Computed values

Al2PAs (space group R-3m, rhombohedral) by PBEsol => unit cell volume (hexagonal axes, 12 atoms) 204.3 Å³, volume per atom 17.03 Å³
CuFeGe2O6 (space group C222, orthorhombic) by PBE+U => unit cell volume 329.8 Å³, number of atoms in the cell 20